DFT results

As1 In1 S3 (space group No. 36), Sn substituting for In, in the growth that favours it most / r2SCAN+rVV10 with HSE06 band edges / defect formation enthalpy with the Fermi energy at midgap 0.30 eV
Na1 Te2 Tl1 (space group No. 187) / r2SCAN+rVV10 / L* 56 / color coordinate a* 15 / CIELAB b* -1 / metric chroma C*ab 15